DFT results

Calculations on CSiGe [Cm, monoclinic] with GGA-PBE yield a cell volume of 173.4 Å³, a number of formula units Z of 4 and a volume per atom of 14.45 Å³.
With r²SCAN, we obtain for Hf2Zr2C3 [C2/m, monoclinic] a cell volume (14 atoms) of 204.5 Å³.
Calculations on L12 Pd3Sn [Pm-3m] with MACE-MPA-0 (a learned potential that was trained on PBE), at its own relaxed structure and not DFT's yield a cell volume of 66.80 Å³, a number of formula units Z of 1 and a volume per atom of 16.70 Å³.
With r²SCAN, we obtain for ScZrMnNi3 [R3m, rhombohedral] a cell volume (hexagonal axes, 18 atoms) of 256.5 Å³.
With r²SCAN, we obtain for Cu2Au2In [C2/m] a cell volume of 159.0 Å³ and a number of formula units Z of 2.
Calculations on BaSnPCl [R3m] with GGA-PBEsol yield a cell volume (hexagonal axes, Z = 3) of 369.6 Å³ and a volume per atom of 30.80 Å³.
Calculations on CaCrO3 [Pnma, orthorhombic] with r2SCAN+U yield a cell volume (Z = 4) of 209.8 Å³ and a volume per atom of 10.49 Å³.
With r²SCAN, we obtain for Co2Zr2TaN5 [P1, triclinic] a cell volume of 933.6 Å³, a number of formula units Z of 8 and a volume per atom of 11.67 Å³.
Calculations on Fe2PtNi6 [C2/m, monoclinic] with r²SCAN yield a cell volume (18 atoms) of 205.8 Å³.
With r²SCAN, we obtain for CrTi6S8 [Pm, monoclinic] a cell volume of 242.4 Å³ and a number of formula units Z of 1.
With HSE, we obtain for β-MgAgSb [P4/nmm] a cell volume (Z = 2) of 133.6 Å³ and a volume per atom of 22.27 Å³.
Calculations on Ca2SiSe4 [Ama2, orthorhombic] with GGA-PBEsol yield a cell volume (Z = 4) of 702.1 Å³ and a volume per atom of 25.07 Å³.
Calculations on Ga2SeS [R3m] with r2SCAN+D3(BJ) yield a cell volume (hexagonal axes, 12 atoms) of 275.3 Å³.
Calculations on MgZn3O4 [Pm] with GGA-PBEsol yield a cell volume of 94.85 Å³ and a number of formula units Z of 1.
With LDA+U, we obtain for BaSrCrNbO6 [F-43m, cubic] (remark: not the ground state) a cell volume (Z = 4) of 490.6 Å³ and a volume per atom of 12.27 Å³.
With r²SCAN, we obtain for CaTiSeO6 [P312, trigonal] a cell volume (Z = 1) of 108.6 Å³.